## chalcopyrite copper gallium telluride
TASK results
me*: 0.11 m0

## CsRbMnCl4 (space group P21/m)
r2SCAN+U+rVV10 results
me*: 0.56 m0

## Sm3(BO3)S3 (space group P-1, #2)
r2SCAN results
me*: 0.62 m0

## barium strontium calcium sulfide BaSrCa2S8 (space group P422, #89)
HSE06 results
remark: doubtful: two programs disagree under PBEsol
me*: 0.55 m0